Simulation summary

At the DFT (r2SCAN) level, Ni8Pt6Zn (P-1, no. 2) shows a field gradient Vzz (Zn) of 3.00 ×10²¹ V/m², a field gradient's asymmetry (Zn) of 0.13, a quadrupole coupling size (Zn) of 8.84 MHz and a highest NQR line (Zn) of 2.64 MHz.